First-principles data

Ta3Pd intermetallic in Cmmm, orthorhombic by PET-OMat-S (machine-learned potential) => unit-cell volume (Z = 2) 139.1 Å³